compound; symmetry; functional; result
NbPd5Zn4; P4/mmm; r2SCAN; "unit cell volume 143.6 Å³; number of formula units Z 1"
InGaNAs; R3m; MACE-MPA-0 (machine-learned potential); unit cell volume (hexagonal axes, Z = 3) 233.9 Å³
Ta2WMn; Pmma; BEEF-vdW; "unit-cell volume 126.9 Å³; number of atoms in the cell 8; volume per atom 15.86 Å³"
BN; F-43m; SevenNet-l3i5 (machine-learned potential); "unit-cell volume (Z = 4) 47.36 Å³; volume per atom 5.920 Å³"
AuCuIn4; P4/mmm; PET-MAD-S 1.6 (machine-learned potential); "unit cell volume 134.0 Å³; number of atoms in the cell 6; volume per atom 22.33 Å³"
Zr4CoPdP2; Pm; PBEsol; cell volume (Z = 1) 135.3 Å³
TiMo4Ga2; Pmm2; r2SCAN; "unit cell volume 1060 Å³; number of atoms in the cell 70"
YLuGaN3; P3m1; PET-OMAD-S (machine-learned potential); unit cell volume (6 atoms) 72.79 Å³